Calculated properties

Within PET-OMAD-S (machine-learned potential), a neutral Ti-on-Mo antisite (site 3 of 3) in TiMo3S6Se2 in Pm (24-atom cell, from the pure elements) (remark: doubtful: it includes the strain energy of another functional's geometry) is found to have a defect formation energy of -0.73 eV.

A neutral nitrogen monovacancy in Mo5 N29 Ti25 in P4/m, tetragonal (N-rich) was studied in DFT-PBEsol, where its defect formation energy equals 0.80 eV.

A neutral zirconium-on-niobium antisite in N5 Nb1 Ti2 Zr2 in R3m, rhombohedral (relative to the pure elements, supercell of 40 atoms) was studied in hybrid DFT (HSE06) (remark: doubtful: it includes the strain energy of another functional's geometry), where its defect formation energy equals -1.72 eV.

A neutral molybdenum-on-tantalum antisite (site 3 of 4) in Mo1 N6 Ta5 in P-6, hexagonal (relative to the pure elements, supercell of 36 atoms) was studied in DFT (r2SCAN), where its defect formation energy equals 2.46 eV.

Within DFT (r2SCAN), a neutral Bi vacancy in BiCuOTe in P4/nmm (Bi-rich) is found to have a defect formation energy of -0.24 eV.

Within DFT (r2SCAN), a neutral Ni vacancy in Fe3Ni4 in I4/mmm (Ni-rich) is found to have a defect formation energy of 1.77 eV.

A neutral oxygen monovacancy in double perovskite Ba2CaMoO6 (O-rich) was studied in DFT (r2SCAN), where its defect formation energy equals 4.42 eV.

Within SevenNet-0 (machine-learned potential), a neutral oxygen monovacancy in Ir1 O4 Rb4 in I4/m, tetragonal (relative to the pure elements, supercell of 36 atoms) (remark: not the ground state) is found to have a defect formation energy of 2.73 eV.

Within r2SCAN+rVV10, a neutral nitrogen interstitial in Fe4 Ta1 Zn1 in F-43m, cubic (relative to the pure elements, supercell of 24 atoms) is found to have a defect formation energy of 1.12 eV.

A neutral Ni vacancy in NiCu2Zn in P4/mmm (Ni-rich) was studied in DFT (r2SCAN), where its defect formation energy equals 1.16 eV.

A neutral copper-on-gallium antisite in Cu1 Ga1 Mn1 S3 in P1, triclinic (relative to the pure elements, supercell of 36 atoms) was studied in DFT-PBEsol, where its defect formation energy equals 1.26 eV.

A neutral iron monovacancy in B2 Fe2 N3 Y3 in I4/mmm, tetragonal (relative to the pure elements, supercell of 50 atoms) was studied in DFT-PBEsol, where its defect formation energy equals 2.46 eV.